DFT results

compound & symmetry & theory & result \\
\hline
Sc$_{4}$InBN$_{6}$ & P3m1 & DFT-r2SCAN & unit cell volume (12 atoms) 160.6 Å³ \\
YSc2OsC4 & Immm & BEEF-vdW & unit cell volume 199.8 Å³; number of formula units Z 2 \\
CoZnFe$_{4}$O$_{8}$ & F$\bar{4}$3m & PBE+U & unit cell volume (56 atoms) 620.5 Å³; volume per atom 11.08 Å³ \\
K3Ta3O6(BO3)2 & P-62m & r²SCAN+rVV10 & unit cell volume 260.2 Å³; number of atoms in the cell 20 \\